Simulation summary

When TaMo₃CN (Cm, monoclinic) is calculated with PET-OMat-S (machine-learned potential) (remark: without LO-TO splitting), the highest zone-center phonon is 643 cm-1. When the (041) surface of ZrBi (Cmcm) is calculated with r²SCAN+D4, the surface energy is 0.99 J/m2. When La₂NiIr₃Sb₄ (P-4m2, tetragonal) is calculated with r²SCAN, the colour CIELAB (L*) is 70, the colour CIELAB (a*) is -1, the colour CIELAB (b*) is 2 and the colour CIELAB (C*) is 2. When TaNb2Co9 (R-3m) is calculated with r²SCAN, the states at Fermi level with spin-orbit coupling is 0.70 per eV per atom and the cohesive energy with spin-orbit coupling is 5.20 eV/atom. When Ti3N2 (R-3c) is calculated with r²SCAN+D3(BJ), the density of states within about 0.2 eV of the Fermi level is 0.397 states/eV per atom. We ran r²SCAN+rVV10 with HSE06 band edges on Ni₃C(01-12) [R-3c] deposited on MgTi₂O₅(001) [Cmcm] (remark: this method failed a lab check: a barrier's change between two metals on one substrate) and found that its electron barrier is 0.77 eV and its hole barrier is 3.68 eV. We ran r²SCAN on MgZrCu (I4mm) and found that its mean Bader charge (Mg) is 1.40 e, its mean Bader charge (Zr) is 0.23 e and its mean Bader charge (Cu) is -1.64 e. When V6SnSi (Pm-3) is calculated with r²SCAN, the colour CIELAB (L*) is 80, the colour CIELAB (a*) is 3, the colour CIELAB (b*) is 1 and the colour CIELAB (C*) is 3. When WN(10-10) [P-6m2] deposited on Si(100) [Fd-3m] is calculated with r²SCAN+rVV10 with HSE06 band edges (remark: this method failed a lab check: a barrier's change between two metals on one substrate), the electron barrier is 0.52 eV and the hole barrier is 0.60 eV. We ran GGA-PBEsol on Sb2Te5 (Fdd2) (remark: without LO-TO splitting) and found that its highest zone-center phonon is 177 cm-1. We ran r²SCAN with HSE06 band edges on Mg_Sc in scandium vanadate (Cmcm, orthorhombic) (in the growth that favours it most) and found that its formation energy with Fermi level at valence band top (charge +1) is 1.74 eV, its formation energy with Fermi level at valence band top (charge 0) is 2.04 eV and its formation energy with Fermi level at valence band top (charge -1) is 2.95 eV. We ran r²SCAN on L12 ZrIr3 (Pm-3m) and found that its interband ε2 (3 eV) is 25 and its interband ε2 (5 eV) is 14. When CaAuAg (Imma) is calculated with GGA-PBEsol, the volume is 20.8 Å³/atom. When ZrTaSb (I4/mmm, tetragonal) is calculated with r²SCAN, the volume is 21.1 Å³/atom. We ran r²SCAN on Mg₂RuH₆ (Fm-3m, cubic) and found that its energy above hull is 0.0 meV/atom, its cohesive energy is 3.04 eV/atom and its density is 3.59 g/cm³. When Y₂Fe₂Ir₃B₄ (Fmmm, orthorhombic) is calculated with r²SCAN, the magnetic moment is 0.00 μB/atom.